NbSiZn2 in P4/mmm, no. 123 | DFT (PBEsol) | lowest optical phonon at the zone centre (negative if imaginary): 98.31 cm⁻¹
CeNbO4 in C2/c, no. 15 | r2SCAN+U and HSE06 | highest polar longitudinal frequency: 843 cm-1